| formula | space group | theory | result |
|---|---|---|---|
| Ag5 Rb1 Se3 | P4/nbm | r2SCAN | field gradient Vzz (Rb) -1.08 ×10²¹ V/m²; field gradient's asymmetry (Rb) 0.00; quadrupole coupling size (Rb) 3.50 MHz; highest NQR line (Rb) 1.75 MHz |
| CuAsF5 | C2/c | r2SCAN+U+rVV10 | field gradient Vzz (Cu) -19.8 ×10²¹ V/m²; field gradient's asymmetry (Cu) 0.26; quadrupole coupling size (Cu) 105 MHz; highest NQR line (Cu) 53.3 MHz; field gradient Vzz (As) -25.9 ×10²¹ V/m²; field gradient's asymmetry (As) 0.15 |
| Au1 Pt1 Y1 | Cmcm | r2SCAN | field gradient Vzz (Y) 3.98 ×10²¹ V/m²; field gradient's asymmetry (Y) 0.23 |
| Ba2Cu2PaS5 | C2/m | r2SCAN | field gradient Vzz (Ba) -5.32 ×10²¹ V/m²; field gradient's asymmetry (Ba) 0.69; quadrupole coupling size (Ba) 30.4 MHz; highest NQR line (Ba) 16.3 MHz; field gradient Vzz (Cu) 2.39 ×10²¹ V/m²; field gradient's asymmetry (Cu) 0.37 |
| Br8 Cd2 K1 Sb1 | P2/m | r2SCAN+rVV10 | field gradient Vzz (K) -0.33 ×10²¹ V/m²; field gradient's asymmetry (K) 0.90; quadrupole coupling size (K) 0.487 MHz; highest NQR line (K) 0.274 MHz; field gradient Vzz (Cd) -1.93 ×10²¹ V/m²; field gradient's asymmetry (Cd) 0.65 |
| Sc3MnRu4 | P4/mmm | r2SCAN | field gradient Vzz (Mn) -0.76 ×10²¹ V/m²; field gradient's asymmetry (Mn) 0.47; quadrupole coupling size (Mn) 6.09 MHz; highest NQR line (Mn) 1.76 MHz |
| F6 K2 Se1 | P-3m1 | r2SCAN | field gradient Vzz (F) 12.9 ×10²¹ V/m²; field gradient's asymmetry (F) 0.08 |
| C10H8N2S2 | C2221 | r2SCAN+rVV10 | field gradient Vzz (N) -9.52 ×10²¹ V/m²; field gradient's asymmetry (N) 0.28; quadrupole coupling size (N) 4.70 MHz; highest NQR line (N) 3.86 MHz; field gradient Vzz (S) -25.4 ×10²¹ V/m²; field gradient's asymmetry (S) 0.79 |